Within r2SCAN, ordered Sn0.75Ge0.25O2 in Immm is found to have an energy above the ground-state hull of 35 meV per atom, an atomization energy per atom of 4.85 eV/atom, a density of 6.77 g/cc and a SOC-corrected formation energy of -1.815 eV/atom.
Within r2SCAN, GeSiTi in C2/m is found to have an average Ti-site bond length (10 nearest neighbors) of 2.736 angstrom.
Within r2SCAN, MoPt5Zn4 in P4/mmm is found to have a CIELAB lightness of 83, a CIE a* of 0.00, a yellowness (b*) of 8 and a chroma in the CIE L*a*b* colour space of 8.
Within MACE-MPA-0 (machine-learned potential), Au3CoZr2 in P4mm (remark: without LO-TO splitting) is found to have a highest Γ-point phonon frequency of 194 cm⁻¹.